First-principles data

* Sr8Ca2Mg (C2/m, no. 12): DFT-r2SCAN elastic stiffness constant C11 29.4 GPa, elastic stiffness constant C12 4.5 GPa, elastic stiffness constant C13 6.6 GPa, elastic stiffness constant C22 26.6 GPa, elastic stiffness constant C23 9.7 GPa, elastic stiffness constant C33 22.0 GPa
* amorphous AlN, Te on Al's site, mean over sites: DFT-HSE06 (remark: this method missed its lab check in oxides; a learned potential made the glass) ε_vert(+3→+2) − E_VBM 1.93 eV, energy separation from the vertical +3 → +2 level up to the conduction band edge 1.59 eV, ε_vert(+2→+1) − E_VBM 1.34 eV, energy separation from the vertical +2 → +1 level up to the conduction band edge 2.16 eV, ε_vert(0→+1) − E_VBM 1.07 eV, energy separation from the vertical 0 → +1 level up to the conduction band edge 2.45 eV
* K3Ta3O6(BO3)2 (P-62m, no. 189): the study of doping limits (r²SCAN, against HSE06's band edges) E_C − E_F at the n-type doping limit -0.14 eV, p-type doping limit above the VBM 1.58 eV
* Na3Cd2UO6 (C2/m, no. 12): r²SCAN+U E above hull 1 meV atom⁻¹, density 6.55 g cm⁻³
* Ba2Sr2Pd (P4/mmm): rMS-RPBEl E_f -0.24 eV/atom
* crystalline Nb3Cd on amorphous ZrO2 with 4.5 O/nm² between them: DFT-r2SCAN (remark: a learned potential made the glass) metal work function after separation from the dielectric 4.501 eV, unrelaxed work of separation 2.649 J/m2
* MoMnInC (P-3m1, no. 164): DFT-r2SCAN lightness (L*) 77, CIELAB a* (+ red, − green) -1, CIE b* 6, chroma (C*_ab) 6
* MnNi2Pd9 (P4/mmm, no. 123): DFT-r2SCAN zz component of the Mn electric-field-gradient tensor in its principal axis system -0.15 ×10²¹ V/m², asymmetry parameter η of the Mn EFG tensor 0.00, magnitude of the Mn quadrupole coupling constant 1.23 MHz, highest-frequency Mn NQR line 0.368 MHz